{"formula": "rhombohedral Al2 N1", "sg": "R3m, #160", "xc": "r2SCAN meta-GGA", "unit-cell volume (hexagonal axes) [Å³]": 695.0, "number of formula units Z": 18}
{"formula": "half-Heusler ScNiSb", "sg": "F-43m, #216", "xc": "r2SCAN meta-GGA", "unit-cell volume [Å³]": 224.4, "number of atoms in the cell": 12}
{"formula": "monoclinic Ba2 H7 Re1", "sg": "Cm, #8", "xc": "HISS+SOC", "unit-cell volume (20 atoms) [Å³]": 284.9}
{"formula": "tetragonal Ni2 Ru1 W5", "sg": "P-4m2, #115", "xc": "PET-OMat-S (machine-learned potential)", "unit-cell volume (Z = 1) [Å³]": 117.0, "volume per atom [Å³]": 14.63}